Within SOGGA, a neutral manganese antisite on the indium site (site 2 of 2) in MnPt<sub>12</sub>In<sub>3</sub> [No. 123] (32-atom supercell) is found to have a D(E) averaged from about 0.4 eV below to about 0.4 eV above E<sub>F</sub> of 0.728 states/eV per atom, a spin polarization near the Fermi level of 17.87 %, a total magnetic moment per cell of 11.83 Bohr magnetons and a maximum local spin moment of 3.695 Bohr magnetons.
AlB5P5As [Pm] (+2% uniaxial strain along [010], other dimensions held) was studied in PBEsol, where its D(E) averaged from about 0.4 eV below to about 0.4 eV above E<sub>F</sub> equals 0.067 states/eV per atom, its energy difference ΔE with respect to the unstrained lattice equals 3.621 meV atom⁻¹ and its uniaxial stress σ (positive in tension) equals 4.642 GPa.
NbW<sub>3</sub>S<sub>3</sub>Se<sub>5</sub> [No. 156] was studied in vdW-DF-cx, where its D(E) averaged from about 0.4 eV below to about 0.4 eV above E<sub>F</sub> equals 0.240 states/eV per atom.
Co<sub>3</sub>NiGe<sub>8</sub> [No. 5] was studied in PBEsol, where its D(E) averaged from about 0.4 eV below to about 0.4 eV above E<sub>F</sub> equals 0.331 states/eV per atom.
Within LDA, Ga<sub>7</sub>AlN<sub>5</sub>As<sub>3</sub> [No. 156] ((0001) in-plane biaxial strain of -1.5%) is found to have a D(E) averaged from about 0.4 eV below to about 0.4 eV above E<sub>F</sub> of 0.103 states/eV per atom.
Within r2SCAN, NbGa<sub>3</sub> [No. 139] is found to have a D(E) averaged from about 0.4 eV below to about 0.4 eV above E<sub>F</sub> of 0.160 states/eV per atom and a highest Γ-point phonon frequency of the simulation cell of 272.1 cm-1.
Sc<sub>7</sub>Co<sub>2</sub>S<sub>2</sub> [No. 44] was studied in HSE06, where its D(E) averaged from about 0.4 eV below to about 0.4 eV above E<sub>F</sub> equals 0.460 states/eV per atom.
An arsenic dopant on a sulfur site (site 3 of 4) in W<sub>2</sub>MoVS<sub>8</sub> [No. 44] (on 1 of 16 sublattice sites) was studied in rVV10, where its D(E) averaged from about 0.4 eV below to about 0.4 eV above E<sub>F</sub> equals 0.476 states/eV per atom.
Within optB88-vdW, ordered WS<sub>0.5</sub>Te<sub>1.5</sub> [No. 6] is found to have a D(E) averaged from about 0.4 eV below to about 0.4 eV above E<sub>F</sub> of 0.256 states/eV per atom.
A gallium dopant on an indium site in Pd<sub>2</sub>Au<sub>3</sub>In [No. 70] (25% Ga doping) was studied in PBEsol, where its D(E) averaged from about 0.4 eV below to about 0.4 eV above E<sub>F</sub> equals 0.354 states/eV per atom.
Within r2SCAN+SOC, a neutral W vacancy in Ta5W2 [R-3m] (28-atom cell) is found to have a D(E) averaged from about 0.4 eV below to about 0.4 eV above E<sub>F</sub> of 0.941 states/eV per atom.
Within rVV10, AsP [No. 11] is found to have a D(E) averaged from about 0.4 eV below to about 0.4 eV above E<sub>F</sub> of 0.180 states/eV per atom.